RaBaPt (R-3m) by r²SCAN+rVV10 -> unit cell volume (hexagonal axes) 823.5 Å³, number of formula units Z 6
ordered TiNCl0.5Br0.5 (R3m, no. 160) by PBE+D3(BJ) -> cell volume V (hexagonal axes) 275.4 Å³, number of atoms in the cell 18
CaHN (I4mm, no. 107) by r²SCAN+D3(BJ) -> volume of the unit cell (Z = 2) 68.97 Å³
InTaOF4 (C2, no. 5) by r²SCAN+rVV10 -> unit-cell volume 218.1 Å³, number of atoms in the cell 14
modified spinel magnesium orthosilicate by rigid-ion Morse (force field) -> unit cell volume (56 atoms) 553.3 Å³, volume per atom 9.880 Å³
Ba2Ge2Bi (P21/m) by DFT-r2SCAN -> unit cell volume (20 atoms) 737.2 Å³
C8H4As2 (P21/c, no. 14) by optB88-vdW -> unit cell volume (28 atoms) 409.0 Å³, volume per atom 14.61 Å³
SrCaAl (P4/nmm, no. 129) by PET-MAD-S 1.6 (machine-learned potential) -> volume of the unit cell 215.8 Å³, number of formula units Z 2, volume per atom 35.96 Å³
Zr2TaFe8Al (R3m, no. 160) by DFT-r2SCAN -> unit cell volume (hexagonal axes) 501.5 Å³, number of atoms in the cell 36
YBiS3 (P21/m, no. 11) by r²SCAN+rVV10 -> volume of the conventional unit cell (Z = 2) 257.9 Å³
RbAu3Se2 (P-3m1, no. 164) by MACE-MPA-0 (machine-learned potential) -> volume of the conventional unit cell 190.0 Å³, number of formula units Z 1
CsSnBiBr6 (P-31c, no. 163) by DFT-PBEsol -> volume of the conventional unit cell 769.8 Å³, number of formula units Z 2
LiSn2Se3 (P-3m1, no. 164) by r²SCAN+rVV10 -> unit cell volume 141.6 Å³, number of atoms in the cell 6
Zn2GaAl3O8 (Cm, no. 8) by MACE-MPA-0 (machine-learned potential) -> volume of the conventional unit cell 288.4 Å³, number of formula units Z 2
BaIn4Bi2 (C2/m, no. 12) by HSEsol+SOC -> cell volume 424.2 Å³, number of atoms in the cell 14
ordered AuMg0.5Zn0.5As (P-4m2, no. 115) by HSE12s -> volume of the unit cell 120.2 Å³, number of atoms in the cell 6, volume per atom 20.03 Å³
AgGaS2 (P2/m) by DFT-r2SCAN -> volume of the unit cell 175.8 Å³, number of formula units Z 2
NaBaCu2Sb2 (P-3m1, no. 164) by DFT-r2SCAN -> volume of the conventional unit cell (6 atoms) 158.7 Å³
BaSiTe3 (P-1, no. 2) by DFT-r2SCAN -> unit cell volume (10 atoms) 375.0 Å³, volume per atom 37.50 Å³
rock-salt sodium fluoride (Fm-3m, no. 225) by PBE+SOC -> unit cell volume (8 atoms) 104.8 Å³, volume per atom 13.10 Å³
FrCuF3 (C2/c, no. 15) by DFT-HSE06 -> cell volume V 404.0 Å³, number of formula units Z 4
Fe7Ni5 (Cmmm) by DFT-r2SCAN -> unit cell volume (24 atoms) 272.4 Å³
MgZnSnO4 (Imma, no. 74) by MACE-MPA-0 (machine-learned potential) -> volume of the conventional unit cell 330.3 Å³, number of formula units Z 4
ZnHgSSe (R3m, no. 160) by DFT-PBEsol -> unit cell volume (hexagonal axes) 286.5 Å³, number of formula units Z 3, volume per atom 23.87 Å³